Computed values

| formula | space group | functional | remark | magnetic moment per formula unit [μB] |
|---|---|---|---|---|
| trigonal Ti7CrN8 | #164 | PBE | another spin order may be lower | 1.73 |
| Hf3Pd3Al2 | Cmcm | r²SCAN | - | 0.00 |
| monoclinic YScAl2O6 | #15 | PBE | - | 0.00 |
| beta-Y5Mg24 | - | r²SCAN | the magnetic order is undecided | 0.46 |
| FePdNi2 | R3m | WC | another spin order may be lower | 4.22 |
| monoclinic K4Cu4OCl10 | #15 | r²SCAN | - | 0.00 |
| hexagonal MgW2CN2 | #194 | r²SCAN | - | 0.00 |
| Ca2FeWO6 | Fm-3m | HSE06 | doubtful: the run may have ended in a false, metastable or unconverged electronic or spin state | 0.00 |
| Li2CuBr4 | C2/m | r2SCAN+U | - | 0.00 |
| triclinic Sr7Mg5Si8O28 | #1 | MS2 | - | 0.00 |
| rhombohedral PbAuI3 | #148 | r2SCAN+rVV10 | - | 0.00 |
| tetragonal NpTc2 | #141 | r²SCAN | the magnetic order is undecided | 2.95 |
| RuMn3S8 | R-3 | r²SCAN | another spin order may be lower | 3.01 |
| monoclinic Gd2Ge2O7 (gadolinium pyrogermanate) | #12 | r²SCAN | - | 0.00 |
| CsCl-type cesium auride | - | HSEsol | - | 0.00 |
| orthorhombic ZnMnO2 | #33 | r²SCAN | - | 0.00 |